Compound & Space group & System & Theory & Remark & Thermopower at 900 K for a doping level of 1e+18 cm⁻³ [μV K⁻¹] & Thermopower at 900 K for a doping level of 1e+19 cm⁻³ [μV K⁻¹] & Thermopower at 900 K for a doping level of 1e+20 cm⁻³ [μV K⁻¹] \\
\hline
Ag5(PO4)Te & P4/nmm & conduction-band electrons & r2SCAN+SOC & The undoped crystal's own electrons and holes change the coefficient by 10 μV/K or more up to 10¹⁸ per cm³ at 900 K, and the second set's often at heavier doping and lower temperature too. Those values hang on the gap, and on giving electrons and holes the same relaxation time. r2SCAN usually makes a gap too narrow. HSE06 gives these bands a gap of 1.37 eV & -249 & -293 & -132 \\